rock-salt ScN in Fm-3m was studied in Boltzmann equation in r2SCAN, where its proportion of κ_L due to wave-like phonon tunnelling at 300 K (Boltzmann equation, r2SCAN) equals 0.00 %, its ratio of largest to smallest principal lattice thermal conductivity at 300 K from the phonon Boltzmann equation at the r²SCAN level equals 1.00, its lowest principal lattice thermal conductivity at 300 K from the phonon Boltzmann equation with r2SCAN force constants equals 39.38 W/(m K), its r2SCAN BTE mode-averaged phonon linewidth normalized by frequency at 300 K equals 1.30 % and its mean κ_lat at T = 300 K obtained by solving the phonon Boltzmann equation with r2SCAN force constants equals 39.38 W/(m K). When it is measured, the thermal conductivity is 27.9 W/(m K) (cubic).
Within Boltzmann equation in r2SCAN+rVV10, CaCd3Se4 in I-42m is found to have a proportion of κ_L due to wave-like phonon tunnelling at 300 K (Boltzmann equation, r2SCAN) of 6.17 %, a lattice thermal conductivity anisotropy κ_max/κ_min at 300 K (dispersion-corrected r2SCAN) of 1.05, a lowest directional κ_L at 300 K (r2SCAN+vdW) of 1.88 W/(m K), an average frequency-normalised phonon broadening at 300 K from r2SCAN including dispersion interactions of 2.9 % and a mean κ_lat at T = 300 K obtained by solving the phonon Boltzmann equation with r2SCAN force constants of 1.94 W/(m K).
Ga2SiS in I-42d was studied in Boltzmann equation in r2SCAN, where its proportion of κ_L due to wave-like phonon tunnelling at 300 K (Boltzmann equation, r2SCAN) equals 1.51 %, its ratio of largest to smallest principal lattice thermal conductivity at 300 K from the phonon Boltzmann equation at the r²SCAN level equals 1.04, its lowest principal lattice thermal conductivity at 300 K from the phonon Boltzmann equation with r2SCAN force constants equals 12.84 W/(m K), its r2SCAN BTE mode-averaged phonon linewidth normalized by frequency at 300 K equals 1.45 % and its mean κ_lat at T = 300 K obtained by solving the phonon Boltzmann equation with r2SCAN force constants equals 13.02 W/(m K).
Cu2InAlSe3S in P1 was studied in Boltzmann equation in r2SCAN, where its proportion of κ_L due to wave-like phonon tunnelling at 300 K (Boltzmann equation, r2SCAN) equals 1.79 %, its ratio of largest to smallest principal lattice thermal conductivity at 300 K from the phonon Boltzmann equation at the r²SCAN level equals 1.10, its lowest principal lattice thermal conductivity at 300 K from the phonon Boltzmann equation with r2SCAN force constants equals 4.73 W/(m K), its r2SCAN BTE mode-averaged phonon linewidth normalized by frequency at 300 K equals 2.80 % and its mean phonon thermal conductivity at 300 K calculated with the r2SCAN functional equals 4.96 W/(m K).
zinc-blende GaSb in F-43m was studied in Boltzmann equation in r2SCAN+rVV10, where its proportion of κ_L due to wave-like phonon tunnelling at 300 K (Boltzmann equation, r2SCAN) equals 0.43 %, its ratio of largest to smallest principal lattice thermal conductivity at 300 K from the phonon Boltzmann equation at the r²SCAN level equals 1.00, its lowest principal lattice thermal conductivity at 300 K from the phonon Boltzmann equation with r2SCAN force constants equals 37.55 W/(m K), its r2SCAN BTE mode-averaged phonon linewidth normalized by frequency at 300 K equals 0.48 % and its direction-averaged lattice thermal conductivity κ_L at 300 K from dispersion-corrected r2SCAN equals 37.55 W/(m K). As measured, it has a thermal conductivity of 32 W/(m K).
Within Boltzmann equation in r2SCAN+rVV10, Bi2OS2 in P4/nmm is found to have a proportion of κ_L due to wave-like phonon tunnelling at 300 K (Boltzmann equation, r2SCAN) of 8.87 %, a ratio of largest to smallest principal lattice thermal conductivity at 300 K from the phonon Boltzmann equation at the r²SCAN level of 4.16, a lowest directional κ_L at 300 K (r2SCAN+vdW) of 0.94 W/(m K), an average frequency-normalised phonon broadening at 300 K from r2SCAN including dispersion interactions of 5.0 % and a mean κ_lat at T = 300 K obtained by solving the phonon Boltzmann equation with r2SCAN force constants of 2.91 W/(m K).
Within Boltzmann equation in r2SCAN, CaMgGeO4 in Pnma is found to have a proportion of κ_L due to wave-like phonon tunnelling at 300 K (Boltzmann equation, r2SCAN) of 5.50 %, a ratio of largest to smallest principal lattice thermal conductivity at 300 K from the phonon Boltzmann equation at the r²SCAN level of 1.57, a r2SCAN phonon thermal conductivity κ_ph in the direction of poorest heat conduction at 300 K of 5.09 W/(m K), a r2SCAN BTE mode-averaged phonon linewidth normalized by frequency at 300 K of 1.63 % and a mean κ_lat at T = 300 K obtained by solving the phonon Boltzmann equation with r2SCAN force constants of 6.82 W/(m K).